Calculated properties

We ran r2SCAN+rVV10 on 1T-TiTe2 (space group P-3m1) and found that its linear thermal expansion coefficient αa at room temperature is 14.1 ×10⁻⁶ K⁻¹, its axial thermal expansivity (1/b)(db/dT) at room temperature is 14.1 ×10⁻⁶ K⁻¹ and its axial thermal expansivity αc at room temperature is 22.0 ×10⁻⁶ K⁻¹.
When Ti3Sn (space group Cmcm) is calculated with r2SCAN meta-GGA, the linear thermal expansion coefficient αa at room temperature is 17.7 ×10⁻⁶ K⁻¹, the axial thermal expansivity (1/b)(db/dT) at room temperature is 1.1 ×10⁻⁶ K⁻¹ and the axial thermal expansivity αc at room temperature is 11.2 ×10⁻⁶ K⁻¹.
When La3MnAlS7 (space group P63) is calculated with r2SCAN meta-GGA, the linear thermal expansion coefficient αa at room temperature is 11.0 ×10⁻⁶ K⁻¹, the axial thermal expansivity (1/b)(db/dT) at room temperature is 11.0 ×10⁻⁶ K⁻¹ and the axial thermal expansivity αc at room temperature is 10.1 ×10⁻⁶ K⁻¹.
We ran r2SCAN meta-GGA on D022 VAl3 and found that its linear thermal expansion coefficient αa at room temperature is 8.6 ×10⁻⁶ K⁻¹, its axial thermal expansivity (1/b)(db/dT) at room temperature is 8.6 ×10⁻⁶ K⁻¹ and its axial thermal expansivity αc at room temperature is 10.7 ×10⁻⁶ K⁻¹.